First-principles data

compound	theory	remark	result	experiment
triclinic HfZrO4(001) [baddeleyite (001)]/tetragonal Ca2ZnN2(001)	r2SCAN+rVV10 with HSE06 band edges	-	VBO (HfZrO4 − Ca2ZnN2) -2.76 eV; CBO (HfZrO4 − Ca2ZnN2) 1.01 eV	-
P63mc ZnO(11-20) on Pnna BiNbO4(010)	r2SCAN+rVV10 with HSE06 band edges	-	VBO (ZnO − BiNbO4) 0.501 eV; CBO (ZnO − BiNbO4) -1.12 eV	-
cubic CdS(110)/cubic C(110)	r2SCAN+rVV10 with HSE06 band edges	-	VBO (CdS − C) -0.20 eV; CBO (CdS − C) -3.39 eV	-
tetragonal PtS(101)/α-CaF2(111)	r2SCAN+rVV10 with HSE06 band edges	-	VBO (PtS − CaF2) 4.48 eV; CBO (PtS − CaF2) -3.44 eV	-
P63mc InN(11-20) on P21/c TlAsS2(001)	r2SCAN+rVV10 with HSE06 band edges	-	VBO (InN − TlAsS2) -0.54 eV; CBO (InN − TlAsS2) -2.02 eV	-
rhombohedral MgTiO3(01-12)/tetragonal CuBSe2(101), fit 2	r2SCAN+rVV10 with HSE06 band edges	-	VBO (MgTiO3 − CuBSe2) -3.17 eV; CBO (MgTiO3 − CuBSe2) -0.248 eV	-
cubic GaN(110)/cubic GaAs(110)	r2SCAN+rVV10 with HSE06 band edges	this method missed its lab check	VBO (GaN − GaAs) -1.76 eV; CBO (GaN − GaAs) -0.06 eV	the interface of GaAs with GaN (cubic): conduction band offset 0.9 eV (GaN's edge is the higher, film, approximate, from thermionic fit to SIS diode data, temperature-dependent I-V); the interface of GaN with GaAs (cubic): valence band offset 1.84 eV (in size)
cubic CeO2(111)/rhombohedral CdCl2(0001)	r2SCAN+rVV10 with HSE06 band edges	-	VBO (CeO2 − CdCl2) 2.02 eV; CBO (CeO2 − CdCl2) 0.637 eV	-
rhombohedral AlF3(0001)/rhombohedral RbSmSe2(10-14)	r2SCAN+rVV10 with HSE06 band edges	4f levels left out	VBO (AlF3 − RbSmSe2) -6.37 eV; CBO (AlF3 − RbSmSe2) 1.86 eV	-
tetragonal Ga2AsP(100) [zincblende (110)]/tetragonal ScVO4(101)	r2SCAN+rVV10 with HSE06 band edges	-	VBO (Ga2AsP − ScVO4) 2.94 eV; CBO (Ga2AsP − ScVO4) 0.57 eV	-
trigonal Sm2O2S(0001)/TiO2(110) (P4_2/mnm), fit 2	r2SCAN+rVV10 with HSE06 band edges	4f levels left out	VBO (Sm2O2S − TiO2) 2.30 eV; CBO (Sm2O2S − TiO2) 2.86 eV	-
cubic MgS(100)/tetragonal BaMoO4(001)	r2SCAN+rVV10 with HSE06 band edges	-	VBO (MgS − BaMoO4) 2.86 eV; CBO (MgS − BaMoO4) 1.17 eV	-
Imma Zn2SnO4(010) [spinel (110)] on P21/m TiS3(001)	r2SCAN+rVV10 with HSE06 band edges	-	VBO (Zn2SnO4 − TiS3) -0.43 eV; CBO (Zn2SnO4 − TiS3) 1.30 eV	-
R-3m RbSmSe2(10-14) on F-43m Li2AgSb(110)	r2SCAN+rVV10 with HSE06 band edges	4f levels left out	VBO (RbSmSe2 − Li2AgSb) -2.55 eV; CBO (RbSmSe2 − Li2AgSb) -0.70 eV	-
rhombohedral NaYS2(10-14)/tetragonal CuInSe2(110)	r2SCAN+rVV10 with HSE06 band edges	-	VBO (NaYS2 − CuInSe2) -1.37 eV; CBO (NaYS2 − CuInSe2) 1.07 eV	-
cubic GeTe(110)/rhombohedral CaCN2(01-12)	r2SCAN+rVV10 with HSE06 band edges	-	VBO (GeTe − CaCN2) 1.63 eV; CBO (GeTe − CaCN2) -2.94 eV	-